Simulation summary

Crystal	Space group	System	Method	Result
Cd5S3Se2	C2	neutral cadmium vacancy (site 1 of 3), 30-atom supercell, elemental reference states	PET-OMat-S+D3(BJ) (machine-learned potential)	defect formation energy 3.33 eV
Pt3Ga2Sn	P21/m	-	r2SCAN meta-GGA	absorption cross section per unit volume of a small sphere in water from 400 to 700 nm 16 μm²/μm³; absorption cross section per unit volume of a small sphere in water from 700 to 1350 nm 5.9 μm²/μm³
BaCa2S3	Immm	-	N12	lowest optical phonon frequency at Γ (imaginary shown as negative) 89.30 cm-1
Sr6CaBi2F10	I4/mmm	-	r2SCAN meta-GGA	lowest plasma energy E_p over electric-field directions 0.00 eV; principal plasma energy ratio ħω_p,mid/ħω_p,max 1; flat-surface absorptance averaged over the solar spectrum 50 %; visible light transmittance of a film 10 nm thick 99 %; localised surface plasmon Q factor (−ε_1/ε_2) for 633 nm light 0.00; reflectance at 633 nm 61 %